r²SCAN gives Y$_{3}$P$_{2}$Se (space group C2/m) an E$_{form}$ of -2.0 eV atom⁻¹.
r2SCAN+rVV10 gives CsLiLa2S4 (space group Cmcm) an E$_{form}$ of -2.2 eV atom⁻¹.
r²SCAN predicts that FePd2Zn (space group P4/mmm) has an E$_{form}$ of -0.3 eV atom⁻¹.
r²SCAN predicts that Sn$_{3}$Pt$_{2}$PdSc$_{3}$ (space group P$\bar{6}$2m) has an E$_{form}$ of -1.0 eV atom⁻¹.
r²SCAN predicts that winstanleyite (titanium tellurite) has an E$_{form}$ of -1.6 eV atom⁻¹.
r2SCAN+rVV10 predicts that TaAuTe$_{5}$ (space group Cmcm) has an E$_{form}$ of -0.2 eV atom⁻¹.
r2SCAN+U gives CrZnNaO$_{4}$ (space group I$\bar{4}$) an E$_{form}$ of -1.8 eV atom⁻¹.
r²SCAN predicts that Mn$_{2}$NiS$_{4}$ (space group Imma) has an E$_{form}$ of -0.8 eV atom⁻¹.
r²SCAN gives AsInO$_{3}$ (space group Pnma) an E$_{form}$ of -1.6 eV atom⁻¹.
In experiments on SrCO3 (Pnma), the formation enthalpy is -1220.1 kJ/mol, or -2.5291 eV/atom (298 K). BEEF-vdW, with its ensemble's spread gives strontianite (SrCO3) (space group Pnma) an E$_{form}$ of -2.3 eV atom⁻¹.
r2SCAN+D4 predicts that C$_{28}$H$_{32}$HgO$_{9}$ (space group C2) (remark: doubtful: it includes the strain energy of another functional's geometry) has an E$_{form}$ of -0.3 eV atom⁻¹.
r²SCAN gives Ni$_{6}$MnGe (space group P4/mmm) an E$_{form}$ of -0.2 eV atom⁻¹.